Computed values

| Formula | Symmetry | Case | Method | Remark | Result |
|---|---|---|---|---|---|
| BaRhInGe | P4/nmm | - | r2SCAN | - | Ba 5d contribution to N(EF) in states per eV per Ba atom 0.29; Rh 4d contribution to N(EF) in states per eV per Rh atom 0.12; In 5s contribution to N(EF) in states per eV per In atom 0.050; In 5p contribution to N(EF) in states per eV per In atom 0.42; Ge 4s contribution to N(EF) in states per eV per Ge atom 0.005; Ge 4p contribution to N(EF) in states per eV per Ge atom 0.10 |
| Bi3Te2S | P-3m1 | - | HSE06 | - | computed fundamental gap including spin–orbit effects 0.00 eV |
| Ru3Rh | P-6m2 | - | MACE-MPA-0 (machine-learned potential) | - | formation energy from the elements 0.01 eV/atom |
| Zr3N4 | Pnma | - | perturbation theory (r2SCAN) | - | clamped-ion permittivity ε∞ used for AMSET transport calculations 9.6 |
| AgPdAuF6 | P42nm | - | r2SCAN with spin–orbit coupling | The undoped crystal's own electrons and holes change the coefficient by 10 μV/K or more up to 10¹⁸ per cm³ at 300 K, up to 10²⁰ at 600 K and up to 10²¹ at 900 K, and the second set's often at heavier doping and lower temperature too. Those values, of which some even have their sign reversed, hang on the gap, and on giving electrons and holes the same relaxation time. r2SCAN usually makes a gap too narrow. HSE06 gives these bands a gap of 1.04 eV; The holes are so heavy that they may hop rather than move in bands, which the calculation assumes | ni(300 K) 4.1e+16 per cm³; ni(600 K) 1e+19 per cm³; ni(900 K) 7.8e+19 per cm³ |
| melilite-type Sr2ZnSi2O7 | - | Li_{Sr} | r2SCAN with HSE06 band edges | further charges may be stable | ε(0/1−) − Ev 1.23 eV; Ec − ε(0/1−) 4.58 eV |
| SnGe7Te8 | R3m | (01-15) surface, ending in 4 Te over 4 Ge and, on the other side, ending in Sn over 3 Ge | r2SCAN+rVV10 | - | average surface formation energy 0.36 J/m2; half the trace of the mean surface stress tensor (tensile positive) 0.3 N/m |
| C11b HfPd2 | - | - | PET-OMAD-S (machine-learned potential) | - | formation energy from the elements -0.81 eV/atom |
| Mg2BiN | R-3m | (11-20) surface plane, 4.9 Å film | PBEsol | - | work function 3.83 eV |
| MgTaTeO6 | P-31c | - | r2SCAN | - | density of states at the Fermi level with spin-orbit coupling 0.07 per eV per atom |
| TaSi2 | Cmcm | on the lattice of ZrSi2 | HSE06 | - | N(E) within ~0.2 eV of EF 0.358 states/eV per atom |
| Li17Zr9N17 | Cm | - | r2SCAN | - | bulk modulus B0 132 GPa |
| P3121 Te(10-10) on Pnnm RuAs2(101) | - | - | r2SCAN+rVV10 with HSE06 band edges | - | valence band offset (Te relative to RuAs2) 0.298 eV; conduction band offset (Te relative to RuAs2) -0.289 eV |
| sodalite-type Sr4Al6O12(SO4) | I-43m | - | r2SCAN | - | Sr-site Vzz 8.03 ×10²¹ V/m²; strontium electric field gradient (EFG) asymmetry parameter 0.00; size of the Sr NMR quadrupolar coupling CQ 59.2 MHz; maximum strontium nuclear quadrupole resonance (NQR) frequency 9.87 MHz; Al-site Vzz 1.07 ×10²¹ V/m²; aluminum electric field gradient (EFG) asymmetry parameter 0.00 |
| Hg0.125Mg0.875S0.9375Te0.0625/ZnTe heterojunction, coherently strained to (110)-oriented InP | - | - | HSE06 with spin–orbit coupling | - | conduction band offset (ZnTe relative to Hg0.125Mg0.875S0.9375Te0.0625) 0.976 eV; valence band offset (Hg0.125Mg0.875S0.9375Te0.0625 relative to ZnTe) -1.655 eV; computed band gap Eg of Hg0.125Mg0.875S0.9375Te0.0625 2.652 eV; computed band gap Eg of ZnTe 1.972 eV |
| K2La2Ti3O10 | I4/mmm | - | r2SCAN | - | electron density-of-states effective mass 1.2 m_0; effective conduction band density of states (300 K) 3.2e+19 per cm³; energy separation between the two lowest conduction bands 0.38 eV; valence-band hole effective mass 3.3 m_0; hole density-of-states effective mass 8.1 m_0; NV (300 K) 5.8e+20 per cm³ |
| spinel ZnIn2O4 | Fd-3m | - | r2SCAN | - | energy offset between the first and second valence bands 0.00 eV |
| ordered In0.5Ga0.5P0.25Sb0.75 | R-3m | (11-20) surface plane, 9.9 Å film | TASK | - | work function 4.25 eV |
| NiAu2F8 | C2 | - | r2SCAN+U+rVV10 | - | dE_g/dP -45.0 meV/GPa; computed band gap volume deformation potential 1.57 eV; computed direct band gap deformation potential ∂Eg,dir/∂ln V 1.52 eV; fractional change in magnetic moment per fractional change in volume -0.01; hydrostatic bulk modulus 35.0 GPa |
| VCr2C2 | Cmcm | - | r2SCAN | - | DOS at the Fermi level 0.60 per eV per atom |
| LiAlTe2 | I-42d | Mg on Li's site, in the growth that favours it most | r2SCAN+rVV10 with HSE06 band edges | - | defect formation energy E^f for a mid-gap Fermi level 0.27 eV |
| SrF2 | Pnma | - | r2SCAN | - | minimum strontium–fluorine bond distance d_min 2.43 Å |
| BaNiPtIn2 | P4/nmm | - | r2SCAN | - | imaginary part of the interband dielectric function at 0.5 eV 47; imaginary part of the interband dielectric function at 0.75 eV 43; imaginary part of the interband dielectric function at 1 eV 29; imaginary part of the interband dielectric function at 1.25 eV 29; imaginary part of the interband dielectric function at 1.5 eV 21; imaginary part of the interband dielectric function at 2 eV 14 |
| Ta5W3 | P4/mmm | -2.4% uniaxial strain along [001], other dimensions held | PBEsol | - | N(E) within ~0.2 eV of EF 0.842 states/eV per atom; strain-induced change in total energy 11.15 meV atom⁻¹; uniaxial stress (tension positive) -9.054 GPa |